Calculated properties

r2SCAN+rVV10 run on C8H20NiO8 [P-1] finished: electric field gradient (EFG) Vzz at nickel nuclei = -1.43 ×10²¹ V/m², electric field gradient asymmetry η at the nickel nucleus = 0.72, absolute value of eQV_zz/h at the nickel nucleus = 5.59 MHz, highest Ni NQR frequency = 3.02 MHz
DFT-r2SCAN run on Ba2Ag3Al4Ge [No. 115] finished: electric field gradient (EFG) Vzz at barium nuclei = -4.23 ×10²¹ V/m², electric field gradient asymmetry η at the barium nucleus = 0.67, absolute value of eQV_zz/h at the barium nucleus = 24.2 MHz, highest Ba NQR frequency = 13.0 MHz, electric field gradient (EFG) Vzz at germanium nuclei = -9.21 ×10²¹ V/m², electric field gradient asymmetry η at the germanium nucleus = 0.00
r2SCAN+U run on krausite (KFe(SO4)2·H2O) finished: electric field gradient (EFG) Vzz at hydrogen nuclei = 3.62 ×10²¹ V/m², electric field gradient asymmetry η at the hydrogen nucleus = 0.10, absolute value of eQV_zz/h at the hydrogen nucleus = 0.250 MHz, highest H NQR frequency = 0.194 MHz
DFT-r2SCAN run on La2Co2Ge2N [No. 12] finished: electric field gradient (EFG) Vzz at lanthanum nuclei = -4.89 ×10²¹ V/m², electric field gradient asymmetry η at the lanthanum nucleus = 0.85, absolute value of eQV_zz/h at the lanthanum nucleus = 24.4 MHz, highest La NQR frequency = 4.82 MHz, electric field gradient (EFG) Vzz at cobalt nuclei = 3.12 ×10²¹ V/m², electric field gradient asymmetry η at the cobalt nucleus = 0.13
DFT-r2SCAN run on CaInGaSn [Pmmm] finished: electric field gradient (EFG) Vzz at calcium nuclei = -0.45 ×10²¹ V/m², electric field gradient asymmetry η at the calcium nucleus = 0.09, absolute value of eQV_zz/h at the calcium nucleus = 0.445 MHz, highest Ca NQR frequency = 0.095 MHz, electric field gradient (EFG) Vzz at indium nuclei = 4.28 ×10²¹ V/m², electric field gradient asymmetry η at the indium nucleus = 0.64
DFT-r2SCAN run on Zr2NiIr2CuAl2 [P-4m2] finished: electric field gradient (EFG) Vzz at zirconium nuclei = -0.46 ×10²¹ V/m², electric field gradient asymmetry η at the zirconium nucleus = 0.79, absolute value of eQV_zz/h at the zirconium nucleus = 1.97 MHz, highest Zr NQR frequency = 0.540 MHz, electric field gradient (EFG) Vzz at nickel nuclei = -0.25 ×10²¹ V/m², electric field gradient asymmetry η at the nickel nucleus = 0.21
DFT-r2SCAN run on Cs2CdSn [No. 63] finished: electric field gradient (EFG) Vzz at cesium nuclei = -4.05 ×10²¹ V/m², electric field gradient asymmetry η at the cesium nucleus = 0.17, absolute value of eQV_zz/h at the cesium nucleus = 0.336 MHz, highest Cs NQR frequency = 0.072 MHz, electric field gradient (EFG) Vzz at cadmium nuclei = -24.8 ×10²¹ V/m², electric field gradient asymmetry η at the cadmium nucleus = 0.31
DFT-r2SCAN run on ordered Sr0.5Ca0.5RuO4 [No. 164] finished: electric field gradient (EFG) Vzz at strontium nuclei = -11.2 ×10²¹ V/m², electric field gradient asymmetry η at the strontium nucleus = 0.01, absolute value of eQV_zz/h at the strontium nucleus = 82.8 MHz, highest Sr NQR frequency = 13.8 MHz, electric field gradient (EFG) Vzz at calcium nuclei = -2.91 ×10²¹ V/m², electric field gradient asymmetry η at the calcium nucleus = 0.01
DFT-r2SCAN run on Ni4CuN [No. 15] finished: electric field gradient (EFG) Vzz at copper nuclei = 0.68 ×10²¹ V/m², electric field gradient asymmetry η at the copper nucleus = 0.11, absolute value of eQV_zz/h at the copper nucleus = 3.63 MHz, highest Cu NQR frequency = 1.82 MHz, electric field gradient (EFG) Vzz at nitrogen nuclei = -0.80 ×10²¹ V/m², electric field gradient asymmetry η at the nitrogen nucleus = 0.67
DFT-r2SCAN run on Sc2Ru [No. 139] finished: electric field gradient (EFG) Vzz at scandium nuclei = 1.09 ×10²¹ V/m², electric field gradient asymmetry η at the scandium nucleus = 0.00, absolute value of eQV_zz/h at the scandium nucleus = 5.78 MHz, highest Sc NQR frequency = 1.24 MHz, electric field gradient (EFG) Vzz at ruthenium nuclei = 4.96 ×10²¹ V/m², electric field gradient asymmetry η at the ruthenium nucleus = 0.00
r2SCAN+rVV10 run on Ba5SiO4Br6 [No. 15] finished: electric field gradient (EFG) Vzz at silicon nuclei = -1.45 ×10²¹ V/m², electric field gradient asymmetry η at the silicon nucleus = 0.08
DFT-r2SCAN run on KTl2InF6 [No. 14] finished: electric field gradient (EFG) Vzz at potassium nuclei = -1.70 ×10²¹ V/m², electric field gradient asymmetry η at the potassium nucleus = 0.21, absolute value of eQV_zz/h at the potassium nucleus = 2.48 MHz, highest K NQR frequency = 1.25 MHz, electric field gradient (EFG) Vzz at thallium nuclei = 3.32 ×10²¹ V/m², electric field gradient asymmetry η at the thallium nucleus = 0.55